We ran r2SCAN on monoclinic AgCu2Se3 (No. 9) and found that its mean Bader basin volume (Ag) is 21.7 Å³, its mean Bader basin volume (Cu) is 14.2 Å³ and its mean Bader basin volume (Se) is 26.9 Å³.